{"formula": "Ca2Zn12Al5", "sg": "R-3m", "xc": "r2SCAN meta-GGA", "mean Bader charge (Ca) [e]": 1.35, "mean Bader charge (Zn) [e]": -0.44, "mean Bader charge (Al) [e]": 0.53}
{"formula": "TbPo", "sg": "Fm3̄m, No. 225", "xc": "r²SCAN+rVV10", "mean Bader charge (Tb) [e]": 1.46, "mean Bader charge (Po) [e]": -1.46}
{"formula": "C₈H₁₂Cl₆N₄O₂Re", "sg": "P2₁/c, No. 14", "xc": "r²SCAN+rVV10", "mean Bader charge (Re) [e]": 1.84, "mean Bader charge (C) [e]": 0.59, "mean Bader charge (O) [e]": -1.21, "mean Bader charge (N) [e]": -1.31, "mean Bader charge (H) [e]": 0.38, "mean Bader charge (Cl) [e]": -0.58}
{"formula": "Fe₂PdPt₆", "sg": "C2/m, No. 12", "xc": "r2SCAN meta-GGA", "mean Bader charge (Fe) [e]": 0.99, "mean Bader charge (Pd) [e]": -0.07, "mean Bader charge (Pt) [e]": -0.32}
{"formula": "Ni₂PtAu", "sg": "P4/mmm, No. 123", "xc": "r2SCAN meta-GGA", "mean Bader charge (Ni) [e]": 0.39, "mean Bader charge (Pt) [e]": -0.43, "mean Bader charge (Au) [e]": -0.34}
{"formula": "Fr₆RaCl₈", "sg": "Fm3̄m, No. 225", "xc": "r²SCAN+rVV10", "mean Bader charge (Fr) [e]": 0.87, "mean Bader charge (Ra) [e]": 1.62, "mean Bader charge (Cl) [e]": -0.86}
{"formula": "BaSrGa2Ge2", "sg": "P63/mmc", "xc": "r2SCAN meta-GGA", "mean Bader charge (Ba) [e]": 1.16, "mean Bader charge (Sr) [e]": 1.38, "mean Bader charge (Ga) [e]": -0.27, "mean Bader charge (Ge) [e]": -1.00}
{"formula": "Hf₂Ni₉As", "sg": "P4/mmm, No. 123", "xc": "r2SCAN meta-GGA", "mean Bader charge (Hf) [e]": 1.60, "mean Bader charge (Ni) [e]": -0.33, "mean Bader charge (As) [e]": -0.23}
{"formula": "HfTiRuIr", "sg": "F4̄3m, No. 216", "xc": "r2SCAN meta-GGA", "mean Bader charge (Hf) [e]": 1.67, "mean Bader charge (Ti) [e]": 1.50, "mean Bader charge (Ru) [e]": -1.17, "mean Bader charge (Ir) [e]": -1.99}
{"formula": "C₁₄H₁₂N₂O₆", "sg": "P2₁/c, No. 14", "xc": "r²SCAN+rVV10", "mean Bader charge (C) [e]": 0.18, "mean Bader charge (H) [e]": 0.10, "mean Bader charge (O) [e]": -0.72, "mean Bader charge (N) [e]": 0.33}
{"formula": "CsKUCl6", "sg": "P-31c", "xc": "r²SCAN+U", "mean Bader charge (Cs) [e]": 0.91, "mean Bader charge (K) [e]": 0.88, "mean Bader charge (U) [e]": 2.45, "mean Bader charge (Cl) [e]": -0.71}
{"formula": "SrAgSb", "sg": "P21/m", "xc": "r²SCAN+rVV10", "mean Bader charge (Sr) [e]": 1.38, "mean Bader charge (Ag) [e]": -0.24, "mean Bader charge (Sb) [e]": -1.14}
{"formula": "MgHfZr₂N", "sg": "P4/mmm, No. 123", "xc": "r2SCAN meta-GGA", "mean Bader charge (Mg) [e]": 1.45, "mean Bader charge (Hf) [e]": 0.01, "mean Bader charge (Zr) [e]": 0.41, "mean Bader charge (N) [e]": -2.27}
{"formula": "C₁₄H₁₆O₂", "sg": "P2₁, No. 4", "xc": "r²SCAN+rVV10", "mean Bader charge (C) [e]": 0.12, "mean Bader charge (H) [e]": 0.04, "mean Bader charge (O) [e]": -1.15}
{"formula": "KTlTiF₆", "sg": "P312, No. 149", "xc": "r2SCAN meta-GGA", "mean Bader charge (K) [e]": 0.91, "mean Bader charge (Tl) [e]": 0.93, "mean Bader charge (Ti) [e]": 2.54, "mean Bader charge (F) [e]": -0.73}
{"formula": "Li3GaF6", "sg": "Pna21", "xc": "r2SCAN meta-GGA", "mean Bader charge (Li) [e]": 0.92, "mean Bader charge (Ga) [e]": 2.20, "mean Bader charge (F) [e]": -0.83}
{"formula": "SrLaCuTeS₂", "sg": "Cmcm, No. 63", "xc": "r²SCAN+rVV10", "mean Bader charge (Sr) [e]": 1.53, "mean Bader charge (La) [e]": 1.84, "mean Bader charge (Cu) [e]": 0.26, "mean Bader charge (Te) [e]": -1.07, "mean Bader charge (S) [e]": -1.28}
{"formula": "ZnSnP₂", "sg": "P4̄m2, No. 115", "xc": "r2SCAN meta-GGA", "mean Bader charge (Zn) [e]": 0.66, "mean Bader charge (Sn) [e]": 1.04, "mean Bader charge (P) [e]": -0.85}
{"formula": "Ba2Co2As2N", "sg": "P-1", "xc": "r2SCAN meta-GGA", "mean Bader charge (Ba) [e]": 1.31, "mean Bader charge (Co) [e]": 0.40, "mean Bader charge (As) [e]": -1.03, "mean Bader charge (N) [e]": -1.36}
{"formula": "Ag₅AuZn₆", "sg": "Immm, No. 71", "xc": "r2SCAN meta-GGA", "mean Bader charge (Ag) [e]": -0.27, "mean Bader charge (Au) [e]": -0.82, "mean Bader charge (Zn) [e]": 0.36}
{"formula": "FeNi₁₅Cu₄", "sg": "P4/mmm, No. 123", "xc": "r2SCAN meta-GGA", "mean Bader charge (Fe) [e]": 0.53, "mean Bader charge (Ni) [e]": -0.05, "mean Bader charge (Cu) [e]": 0.04}
{"formula": "InRhSbO6", "sg": "P-31c", "xc": "r2SCAN meta-GGA", "mean Bader charge (In) [e]": 2.06, "mean Bader charge (Rh) [e]": 1.65, "mean Bader charge (Sb) [e]": 3.04, "mean Bader charge (O) [e]": -1.12}
{"formula": "ScAu₂Al", "sg": "Fm3̄m, No. 225", "xc": "r2SCAN meta-GGA", "mean Bader charge (Sc) [e]": 1.65, "mean Bader charge (Au) [e]": -1.51, "mean Bader charge (Al) [e]": 1.37}
{"formula": "Au₃ZnGa₂", "sg": "Pmmn, No. 59", "xc": "r2SCAN meta-GGA", "mean Bader charge (Au) [e]": -0.62, "mean Bader charge (Zn) [e]": 0.55, "mean Bader charge (Ga) [e]": 0.65}
{"formula": "Pr₃NiGa₁₀", "sg": "Pmmm, No. 47", "xc": "r2SCAN meta-GGA", "mean Bader charge (Pr) [e]": 1.44, "mean Bader charge (Ni) [e]": -0.57, "mean Bader charge (Ga) [e]": -0.38}
{"formula": "Rb₂AuIBr₆", "sg": "P2₁/c, No. 14", "xc": "r²SCAN+rVV10", "mean Bader charge (Rb) [e]": 0.86, "mean Bader charge (Au) [e]": 0.51, "mean Bader charge (I) [e]": 0.17, "mean Bader charge (Br) [e]": -0.40}
{"formula": "La₈Rh₅Ir", "sg": "I4̄, No. 82", "xc": "r2SCAN meta-GGA", "mean Bader charge (La) [e]": 1.26, "mean Bader charge (Rh) [e]": -1.64, "mean Bader charge (Ir) [e]": -1.87}
{"formula": "Fe₂Ge", "sg": "I4/mmm, No. 139", "xc": "r2SCAN meta-GGA", "mean Bader charge (Fe) [e]": 0.16, "mean Bader charge (Ge) [e]": -0.32}
{"formula": "LaAuSi₃", "sg": "I4mm, No. 107", "xc": "r2SCAN meta-GGA", "mean Bader charge (La) [e]": 1.59, "mean Bader charge (Au) [e]": -1.34, "mean Bader charge (Si) [e]": -0.08}
{"formula": "Nb₄CuGaC₂", "sg": "P6̄m2, No. 187", "xc": "r2SCAN meta-GGA", "mean Bader charge (Nb) [e]": 1.32, "mean Bader charge (Cu) [e]": -0.85, "mean Bader charge (Ga) [e]": -0.69, "mean Bader charge (C) [e]": -1.88}
{"formula": "Rh₄Sb₃As", "sg": "Pm, No. 6", "xc": "r2SCAN meta-GGA", "mean Bader charge (Rh) [e]": -0.38, "mean Bader charge (Sb) [e]": 0.50, "mean Bader charge (As) [e]": 0.02}
{"formula": "YRh₄Ge₆", "sg": "I4̄2m, No. 121", "xc": "r2SCAN meta-GGA", "mean Bader charge (Y) [e]": 1.82, "mean Bader charge (Rh) [e]": -0.72, "mean Bader charge (Ge) [e]": 0.18}